Simulation summary

Formula	Symmetry	System	Theory	Remark	Result
Zr6PdIn	Pm-3	-	r2SCAN meta-GGA	-	shear modulus 41.8 GPa; Young's modulus 111 GPa; Poisson ratio 0.33; density 7.46 g/cm³; hydrostatic bulk modulus 108 GPa; universal anisotropy index 0.60
CuInGa4Se8	P-42m	-	r2SCAN meta-GGA	-	band gap's slope at 300 K -0.54 meV/K; band gap's zero point shift -80 meV; band gap's shift at 300 K -201 meV; band gap's change from 0 to 300 K -121 meV; mean electronic permittivity 7.90
K3P	P63/mmc, No. 194	+2.4% biaxial strain in the (0001) plane	PET-OMat-S (machine-learned potential)	-	volume 38 Å³/atom
CsPb2IF4	P4/mmm, No. 123	-	HSE06 hybrid DFT	-	calculated band gap 3.2 eV
SrAl4O7	C2/c, No. 15	N on the O site (N_O), site 8f at 0.19 0.45 0.1, in the growth that favours it most	r2SCAN with HSE06 band edges	-	formation energy with Fermi level at valence band top (charge +1) 2.44 eV; formation energy with Fermi level at valence band top (charge 0) 2.21 eV; formation energy with Fermi level at valence band top (charge -1) 4.42 eV
cubic lutetium titanate (100) contacted by A15 tungsten(100)	-	-	r2SCAN+rVV10 with HSE06 band edges	this method failed a lab check: a barrier's change between two metals on one substrate	electron barrier 0.427 eV; hole barrier 3.84 eV
B	Pnnm, No. 58	CB electrons	r2SCAN + SOC	-	Seebeck coefficient at 300 K (doping 1e+18 per cm³) -564 μV/K; Seebeck coefficient at 300 K (doping 1e+19 per cm³) -367 μV/K; Seebeck coefficient at 300 K (doping 1e+20 per cm³) -182 μV/K; Seebeck coefficient at 300 K (doping 1e+21 per cm³) -53 μV/K
Co3Ga2Zn2	R-3m, No. 166	-	PET-OMat-S (machine-learned potential)	-	energy of formation -0.1 eV/atom
Ga2Te3	I41md, No. 109	hole-type charge carriers	r2SCAN + SOC	The undoped crystal's own electrons and holes change the coefficient by 10 μV/K or more up to 10¹⁸ per cm³ at 900 K, and the second set's often at heavier doping and lower temperature too. Those values hang on the gap, and on giving electrons and holes the same relaxation time. r2SCAN usually makes a gap too narrow. HSE06 gives these bands a gap of 1.41 eV	Seebeck coefficient at 300 K (doping 1e+18 per cm³) 383 μV/K; Seebeck coefficient at 300 K (doping 1e+19 per cm³) 199 μV/K; Seebeck coefficient at 300 K (doping 1e+20 per cm³) 83 μV/K; Seebeck coefficient at 300 K (doping 1e+21 per cm³) 35 μV/K
Pb3FeF9·H2O	P-1, No. 2	-	r2SCAN+U	-	field gradient Vzz (Fe) 1.37 ×10²¹ V/m²; field gradient's asymmetry (Fe) 0.53; field gradient Vzz (O) -12.9 ×10²¹ V/m²; field gradient's asymmetry (O) 0.85; quadrupole coupling size (O) 8.00 MHz; highest NQR line (O) 2.17 MHz
Ba6Ag5Au	Cmmm, No. 65	-	r2SCAN meta-GGA	-	plasma frequency 4.38 eV; rms Fermi velocity 5.20 ×10⁵ m/s; resistivity times mean free path 14.1 ×10⁻¹⁶ Ω m²; lowest plasma frequency 4.30 eV; highest plasma frequency 4.47 eV; resistivity times mean free path along best axis 13.6 ×10⁻¹⁶ Ω m²
Tl2Y2ZrSe6	C2/m, No. 12	-	r2SCAN + SOC	-	valence spin splitting 0.00 meV; valence spin splitting coefficient α 0.00 eV Å; conduction spin splitting 0.00 meV; conduction spin splitting coefficient α 0.00 eV Å
La6PdTe2	P-62m, No. 189	-	r2SCAN+rVV10	-	field gradient Vzz (Pd) 12.3 ×10²¹ V/m²; field gradient's asymmetry (Pd) 0.06; quadrupole coupling size (Pd) 196 MHz; highest NQR line (Pd) 58.8 MHz; field gradient Vzz (Te) -7.19 ×10²¹ V/m²; field gradient's asymmetry (Te) 0.03
NaGaGeO4	I-4, No. 82	-	r2SCAN meta-GGA	-	nearest neighbours (Ge–O) 1.75 Å; nearest neighbours (Ga–O) 1.83 Å; nearest neighbours (Na–O) 2.37 Å
BaCu4S3	Pnma	-	r2SCAN meta-GGA	-	electron density of states mass 0.59 m_e; effective density of conduction states at 300 K 1.1e+19 per cm³; distance to the next conduction band 0.26 eV; hole mass 0.63 m_e; hole density of states mass 0.91 m_e; effective density of valence states at 300 K 2.2e+19 per cm³
Ba2Ir2In3Sn	Cm, No. 8	-	r2SCAN meta-GGA	-	volume 26 Å³/atom
CsThRu4Si2P2	P4/mmm	(001) surface, another cut	r2SCAN+rVV10	-	surface energy 0.7 J/m2
RuIr3Zn12	P-6m2	-	r2SCAN meta-GGA	-	net moment 0.0 μB/atom
Ag5Ni2F12	C2/m, No. 12	-	r2SCAN+U	-	nearest neighbours (Ni–F) 1.98 Å; nearest neighbours (Ag–F) 2.13 Å
Sc5Ga2As	Amm2, No. 38	-	r2SCAN meta-GGA	-	elastic constant (C44) 73.6 GPa; elastic constant (C55) 56.7 GPa; elastic constant (C66) 59.7 GPa
PtSeS	P21/m, No. 11	at 300 K	r2SCAN+rVV10	-	lattice thermal conductivity 49 W/(m K); isotopically pure lattice thermal conductivity 52 W/(m K); lattice thermal conductivity in 100 nm grains 20 W/(m K); lattice thermal diffusivity 26 mm²/s; isochoric heat capacity 1.88 MJ/(m³ K); heat capacity weighted anharmonic linewidth percent of frequency 0.28
FeCo5In2N2	I4/mmm, No. 139	-	r2SCAN meta-GGA	-	shear modulus 101 GPa; Young's modulus 260 GPa
Hf3Si2	P4/mbm, No. 127	-	r2SCAN meta-GGA	-	reflectance (450 nm) 44 %; reflectance (550 nm) 48 %; reflectance (633 nm) 49 %; reflectance (650 nm) 48 %
Cr4Sn	I4/m, No. 87	-	DFT-LDA	doubtful: it includes the strain energy of another functional's geometry	energy of formation 0.2 eV/atom